Computed values

- Fe3PdPt12 intermetallic (P4/mmm): DFT (r2SCAN) average Bader volume of Fe 9.5 Å3, average Bader volume of Pd 13.7 Å3, average Bader volume of Pt 16.2 Å3